DFT-r2SCAN run on Fe3Pd5 [Cmmm] finished: unit cell volume (16 atoms) = 225.1 Å³